HSE run on TaIrPdNi (space group I-4m2) finished: unit cell volume (Z = 2) = 112.7 Å³, volume per atom = 14.09 Å³
r²SCAN run on Rb₃PbZn₂F₉ (space group P3̄m1, no. 164) finished: unit-cell volume = 242.2 Å³, number of atoms in the cell = 15